Simulation summary

We ran r²SCAN on Ca$_2$GeO$_4$ (space group Fddd) and found that its static permittivity is 8.7.

When barium cobalt nitride (BaCo$_2$N$_2$) (space group I4/mcm) is calculated with HSE, the sizes of the largest moments within atomic spheres (Co) is 1.81 μB.

We ran MS2 on intermetallic Nb$_4$IrRhAl$_6$ (space group P$\bar{3}$m1) and found that its density of states within about 0.4 eV of the Fermi level is 0.545 states/eV per atom.

We ran r²SCAN on La$_3$BiO$_4$Cl$_4$ (space group Amm2) and found that its field gradient Vzz (Bi) is 17.0 ×10²¹ V/m², its field gradient's asymmetry (Bi) is 0.98, its quadrupole coupling size (Bi) is 173 MHz and its highest NQR line (Bi) is 26.5 MHz.

We ran HSE06, with r2SCAN's spin-orbit correction on BaThO3 (space group Pnma) (wavelength: 193, thickness: 2000, diameter: 80, bias: 5, gap: HSE06, bands: semilocal) and found that its calculated band gap in the photodiode is 5.10 eV.

When non-crystalline Ti–Bi–W–O (28.3 at.% Ti, 3.3 at.% Bi, 1.7 at.% W and 66.7 at.% O) is calculated with r2SCAN+rVV10 (remark: a learned potential made the glass), the harmonic heat capacity (100 K) is 0.200 J/(g K), the harmonic heat capacity (150 K) is 0.319 J/(g K), the harmonic heat capacity (200 K) is 0.413 J/(g K), the harmonic heat capacity (250 K) is 0.485 J/(g K), the harmonic heat capacity (300 K) is 0.537 J/(g K) and the harmonic heat capacity (400 K) is 0.605 J/(g K).

When intermetallic Ni$_7$PtSn$_8$ (space group P$\bar{3}$m1) is calculated with r²SCAN, the calculated band gap is 0.00 eV.

When Sn$_6$TeSe (space group Pmm2) (+1.6% biaxial strain in the (010) plane, other dimensions held) is calculated with GGA-PBEsol (remark: doubtful), the density of states within about 0.4 eV of the Fermi level is 0.413 states/eV per atom and the energy relative to the unstrained cell is 4.836 meV/atom.

When C26H32N2O8 (space group P-1) is calculated with r2SCAN with spin–orbit coupling, the valence spin splitting is 0.00 meV, the valence spin splitting coefficient α is 0.00 eV Å, the conduction spin splitting is 0.00 meV and the conduction spin splitting coefficient α is 0.00 eV Å.

We ran r²SCAN on lithium oxide (Li$_2$O) (space group P4$_2$/mnm) (at 600 K) and found that its lattice thermal conductivity within one 100 nm grain (a) is 7.0 W/(m K), its lattice thermal conductivity within one 100 nm grain (b) is 7.0 W/(m K) and its lattice thermal conductivity within one 100 nm grain (c) is 12 W/(m K).

When potassium lead magnesium chloride (K$_2$PbMgCl$_6$) (space group P2$_1$/c) is calculated with r2SCAN+rVV10, the volume is 27.1 Å³ per atom.

We ran r2SCAN+rVV10 on RbCuRuCl6 (space group #5) and found that its electron density of states mass is 7.9 m_e, its effective density of conduction states at 300 K is 5.6e+20 per cm³, its distance to the next conduction band of its spin is 0.11 eV, its distance to the conduction bottom of the other spin is 1.54 eV, its hole mass is 7.9 m_e and its hole density of states mass is 8.6 m_e.

When Cd$_3$Sc$_2$Ge$_3$S$_{12}$ (space group P312) is calculated with a learned potential, quasi-harmonic to first order, on a structure that the potential relaxed and DFT didn't, the mean linear thermal expansion at 300 K by a learned potential is 10.1 10⁻⁶/K, the mean linear thermal expansion from 300 to 1000 K by a learned potential is 10.8 10⁻⁶/K, the mean Grüneisen parameter at 300 K by a learned potential is 0.34, the thermal pressure coefficient at 300 K by a learned potential is 0.43 MPa/K, the thermal expansion along a at 300 K by a learned potential is 14.9 10⁻⁶/K and the thermal expansion along b at 300 K by a learned potential is 14.9 10⁻⁶/K.

We ran r2SCAN+U on MgV$_3$O$_4$F$_4$ (space group Pm) and found that its other spins edge below the valence band top is 2.34 eV and its other spins edge above the conduction band bottom is 1.04 eV.

We ran r2SCAN+U+rVV10 on thallium cobalt bromide (Tl$_2$CoBr$_4$) (space group P2$_1$/m) and found that its band centre from the valence band top (filled shells, Br 4p) is -1.70 eV.

We ran r²SCAN on intermetallic Zr$_2$TaNi (space group P4/mmm) and found that its quadrupole coupling size (Ta) is 51.2 MHz, its highest NQR line (Ta) is 11.0 MHz, its field gradient Vzz (Ni) is -1.87 ×10²¹ V/m², its field gradient's asymmetry (Ni) is 0.00, its quadrupole coupling size (Ni) is 7.32 MHz and its highest NQR line (Ni) is 3.66 MHz.

When intermetallic Ta$_2$FeCo (space group Amm2) is calculated with r²SCAN, the absorption of a small sphere in water (400 to 700 nm) is 9.2 μm²/μm³ and the absorption of a small sphere in water (700 to 1350 nm) is 3.7 μm²/μm³.

We ran HSE on intermetallic BaZn$_2$AlSn (space group I4mm) and found that its energy of formation is -0.36 eV per atom.

When a (112)-oriented surface of lithium calcium phosphide (LiCaP) (space group Pnma) is calculated with r2SCAN+U, the surface energy is 0.97 J/m².

When intermetallic Zr$_2$CrAu (space group P4/mmm) is calculated with AM05, the density of states within about 0.2 eV of the Fermi level is 0.991 states/eV per atom and the mean Fermi velocity is 3.228 10⁵ m/s.

We ran r²SCAN on a (110)-oriented surface of gallium chromium tin oxide (GaCrSnO$_6$) (space group P4$_2$nm) (top layer O, then 2 O, from the bulk band edges) and found that its surface ionization energy is 6.79 eV.

We ran r²SCAN on intermetallic TmNiGa (space group Pnma) and found that its unscreened plasma energy of free electrons is 3.73 eV, its least unscreened plasma energy over polarisations is 2.95 eV, its lowest plasmon is 14.54 eV, its plasmonic quality −ε1/ε2 at 633 nm is 0.17, its sunlight absorbed by an opaque piece is 40 % and its daylight through a 10 nm film is 27 %.

We ran r2SCAN+rVV10 on indium hafnium sulfide (InHf$_3$S$_6$) (space group Cm) and found that its net moment is 0.00 μB per atom.

We ran r2SCAN+rVV10 on BiNpTe (space group P4/nmm) and found that its sizes of spin moments (with spin-orbit coupling, Np) is 3.74 μB.

When manganese tungsten chloride (MnW$_2$Cl$_{10}$) (space group C2/c) is calculated with r2SCAN+U+rVV10, the exfoliation energy is 12.2 meV/Å², the exfoliation energy is 52 meV/atom and the exfoliation energy from a better stacking is 12.7 meV/Å².

We ran r2SCAN+rVV10 on Hg$_5$At$_2$ (space group C2/m) and found that its volume is 32.1 Å³ per atom.

We ran HSE on a (111)-oriented surface of zinc titanium oxide (Zn$_2$Ti$_3$O$_8$) (space group C2/m) (top layer O, then O and Ti, from the bulk band edges) and found that its surface ionization energy is 8.12 eV.

When strontium bismuth aluminum oxide (SrBi$_2$Al$_2$O$_7$) (space group R32) is calculated with r²SCAN, the mean on site force constant (Sr) is 94 N/m, the mean on site force constant (Bi) is 325 N/m, the mean on site force constant (Al) is 453 N/m and the mean on site force constant (O) is 231 N/m.

When CaIr2P2 (space group P3221) is calculated with r²SCAN, the elastic constant (C11) is 202 GPa, the elastic constant (C12) is 121 GPa, the elastic constant (C13) is 111 GPa, the elastic constant (C33) is 257 GPa, the elastic constant (C44) is 68.4 GPa and the elastic constant (C14) is 4.9 GPa.

When Y$_3$CSb (space group P4/mbm) is calculated with r²SCAN, the calculated band gap with spin-orbit coupling is 0.00 eV.

When a (101)-oriented surface of intermetallic Mo$_5$Mn (space group P4/mmm) is calculated with r²SCAN, the surface energy is 3.06 J/m².

We ran GGA-PBEsol on Pb$_3$Cd$_2$S$_2$Te$_3$ (space group Cm) (on the lattice of Pb3Zn2S2Te3) (remark: doubtful: a label or description may not fit the structure that was computed) and found that its mean distance from the Cd site to its first shell of neighbours is 2.773 Å.